First-principles data

Li3AmS3 (R-3); r2SCAN; saturation magnetization: 0.50 T; spin polarisation at the Fermi level: 100 %